DFT results

Task: estimate the HSE06 result for Nd2ZrVO6 in P21/c (remark: 4f levels left out).
Answer: computed E_gap 2.38 eV

Q: What does r2SCAN give for MoPt4 in I4/mmm?
A: The computed E_gap is 0.00 eV.

Task: estimate the HSE06 result for LiSr2RuN4 in P21/m.
Answer: computed E_gap 0.91 eV

Task: estimate the HSE06 result for indium sesquioxide in R-3.
Answer: computed E_gap 2.74 eV
Experimentally, In2O3 (cubic, Ia-3) has a band gap of 2.8 eV.

Task: estimate the HSE06 result for KNiScS3 in P21/m.
Answer: computed E_gap 1.39 eV

Task: estimate the r2SCAN result for Sc7C5 in C2/m.
Answer: computed E_gap 0.00 eV

Q: What does HSE06 give for BH3Se in Pmc21?
A: The computed E_gap is 5.45 eV.

Task: estimate the r2SCAN result for Ba2Rh2Pb in C2/c.
Answer: computed E_gap 0.00 eV

Task: estimate the HSE06 result for Lu2TaNbSe8 in P2.
Answer: computed E_gap 0.97 eV

Q: What does B3LYP give for CdHgZn2Se4 in P3m1 (on the lattice of CdHgZn2S4)?
A: The computed E_gap is 1.69 eV.

Q: What does HSE06 with spin-orbit coupling give for PtGeTe in P213?
A: The computed E_gap is 0.48 eV.

Q: What does r²SCAN+U give for Cr2TiV2O10 in P21/m?
A: The computed E_gap is 2.05 eV.